DFT results

HSE06 hybrid DFT gives a neutral P-on-W antisite in WP2 [C2/m] (36-atom cell, P-rich) (remark: doubtful: it includes the strain energy of another functional's geometry) a formation energy of 2.05 eV.
TM gives a neutral Cd vacancy defect in Cd$_{2}$Hg$_{5}$Te$_{7}$ [I$\bar{4}$m2, no. 119] (28-site supercell, all Δμ = 0 relative to the elemental phases) (remark: doubtful: it includes the strain energy of another functional's geometry) a formation energy of 2.28 eV.
r2SCAN+SOC predicts that a neutral Pd vacancy defect (4-fold site) in Pd$_{5}$CuSe$_{8}$ [I$\bar{4}$m2, no. 119] (28-site supercell, all Δμ = 0 relative to the elemental phases) (remark: doubtful: it includes the strain energy of another functional's geometry) has a formation energy of 0.59 eV.
DFT (PBEsol) predicts that neutral antisite Y on the In sublattice (12-fold site) in YFeIn$_{5}$ [P4/mmm, no. 123] (28-site supercell, all Δμ = 0 relative to the elemental phases) has a formation energy of 0.36 eV.
r2SCAN+rVV10 gives a neutral Te vacancy defect in ErBiTe$_{3}$ [R3m, no. 160] (tellurium chemical potential at its upper limit) a formation energy of 2.10 eV.
DFT-LDA predicts that a neutral Al vacancy defect (next to 1 As and 3 P) in In$_{4}$Al$_{3}$P$_{2}$As$_{5}$ [Cm, no. 8] (56-site supercell, all Δμ = 0 relative to the elemental phases) (remark: doubtful: it includes the strain energy of another functional's geometry) has a formation energy of 3.61 eV.
MACE-MPA-0 (machine-learned potential) gives a neutral interstitial O atom in YIn$_{7}$ [Fm$\bar{3}$m, no. 225] (32-atom supercell, Y-rich conditions) a formation energy of -2.93 eV.
r2SCAN+rVV10 predicts that a neutral Se vacancy defect in In$_{6}$Se$_{3}$S$_{2}$ [R$\bar{3}$m, no. 166] (selenium chemical potential at its upper limit) has a formation energy of 1.63 eV.
r2SCAN meta-GGA predicts that a neutral Ge-on-Rh antisite in SrRhGe3 [I4mm] (25-atom cell, from the pure elements) has a formation energy of 1.91 eV.
WC predicts that a neutral Al vacancy defect in InAlB$_{2}$N$_{4}$ [Pmm2, no. 25] (32-site supercell, all Δμ = 0 relative to the elemental phases) (remark: doubtful: it includes the strain energy of another functional's geometry) has a formation energy of 5.04 eV.
DFT (PBEsol) predicts that a neutral N vacancy defect in Mg$_{6}$In$_{2}$N [P4/mmm, no. 123] (36-site supercell, all Δμ = 0 relative to the elemental phases) has a formation energy of 1.68 eV.
r2SCAN+rVV10 gives a neutral Te vacancy defect in AgCr$_{2}$Te$_{4}$ [Fd$\bar{3}$m, no. 227] (tellurium chemical potential at its upper limit) a formation energy of 2.12 eV.